Calculated properties

- HfSnZr (space group P4/nmm): r2SCAN states at Fermi level with spin-orbit coupling 0.67 per eV per atom
- AuBaCuGe2 (space group I-4m2): r2SCAN states at Fermi level with spin-orbit coupling 0.35 per eV per atom
- AgIrSc3 (space group Cmcm): r2SCAN states at Fermi level with spin-orbit coupling 0.57 per eV per atom
- As6HfSc2Sr3 (space group C2/m): r²SCAN+rVV10 states at Fermi level with spin-orbit coupling 0.41 per eV per atom
- Bi5La (space group Cmmm): r²SCAN+rVV10 states at Fermi level with spin-orbit coupling 0.67 per eV per atom
- Al2PtSr (space group Cmcm): r2SCAN states at Fermi level with spin-orbit coupling 0.44 per eV per atom
- Ag4La2MgSn3 (space group P-4m2): r2SCAN states at Fermi level with spin-orbit coupling 0.37 per eV per atom
- Ca3La3Pt4 (space group Amm2): r2SCAN states at Fermi level with spin-orbit coupling 0.74 per eV per atom, cohesive energy with spin-orbit coupling 4.80 eV/atom
- Au2BaSn2 (space group I4/mmm): r2SCAN states at Fermi level with spin-orbit coupling 0.42 per eV per atom
- Ca8Sn2Zn (space group C2/m): r2SCAN states at Fermi level with spin-orbit coupling 0.41 per eV per atom
- NiIr2Ga3 (space group P4/mmm): r2SCAN states at Fermi level with spin-orbit coupling 0.33 per eV per atom
- BiLa3Te2 (space group P-3m1): r²SCAN+rVV10 states at Fermi level with spin-orbit coupling 0.53 per eV per atom
- Tb3Au3Ga8 (space group Immm): r2SCAN states at Fermi level with spin-orbit coupling 0.23 per eV per atom
- In9Ga2Sn (space group P4/mmm): r2SCAN states at Fermi level with spin-orbit coupling 0.43 per eV per atom
- Zr3Te (space group P42/n): r2SCAN states at Fermi level with spin-orbit coupling 0.75 per eV per atom
- SrAuAs (space group P63/mmc): r2SCAN states at Fermi level with spin-orbit coupling 0.03 per eV per atom
- Au6Sc5Zr (space group Immm): r2SCAN states at Fermi level with spin-orbit coupling 0.68 per eV per atom
- GaLa2Rh4Sb3 (space group P-4m2): r2SCAN states at Fermi level with spin-orbit coupling 0.59 per eV per atom
- Fe3GeHf2 (space group P6_3/mmc): r2SCAN states at Fermi level with spin-orbit coupling 0.37 per eV per atom
- PdPt2Ti3 (space group Cmmm): r2SCAN states at Fermi level with spin-orbit coupling 0.67 per eV per atom
- Pt2Th (space group I4/mmm): r2SCAN states at Fermi level with spin-orbit coupling 0.31 per eV per atom
- Ca2Pt3RhSi4 (space group P-4m2): r2SCAN states at Fermi level with spin-orbit coupling 0.32 per eV per atom, cohesive energy with spin-orbit coupling 5.37 eV/atom
- Sc5IrPt2In2 (space group P4/mbm): r2SCAN states at Fermi level with spin-orbit coupling 0.62 per eV per atom
- IrInSn3 (space group Pmma): r2SCAN states at Fermi level with spin-orbit coupling 0.44 per eV per atom
- half-Heusler MnPdTe: r2SCAN states at Fermi level with spin-orbit coupling 0.03 per eV per atom
- BiGe2Sr2 (space group Cmmm): r²SCAN+rVV10 states at Fermi level with spin-orbit coupling 0.45 per eV per atom
- ordered Hf0.5Ti0.5P (space group P-6m2): r2SCAN states at Fermi level with spin-orbit coupling 0.34 per eV per atom, cohesive energy with spin-orbit coupling 5.73 eV/atom
- Ba2BiS5Sb (space group Cmc2_1): r²SCAN+rVV10 states at Fermi level with spin-orbit coupling 0.03 per eV per atom
- BiCu3Cr4O12 (space group Im-3): r²SCAN+U states at Fermi level with spin-orbit coupling 0.21 per eV per atom
- CoIrZr (space group Imma): r2SCAN states at Fermi level with spin-orbit coupling 0.62 per eV per atom, cohesive energy with spin-orbit coupling 6.13 eV/atom
- Cu2TaZn (space group P4/mmm): r2SCAN states at Fermi level with spin-orbit coupling 0.62 per eV per atom, cohesive energy with spin-orbit coupling 4.20 eV/atom
- Cr2MnSe6Tl2 (space group C2/m): r2SCAN states at Fermi level with spin-orbit coupling 0.17 per eV per atom